{"compound": "copper zinc tin sulfide (Cu₂ZnSnS₄)", "space_group": "C2, monoclinic", "method": "PET-MAD-S 1.6 (machine-learned potential)", "cell volume (Z = 2) [Å³]": 318.0}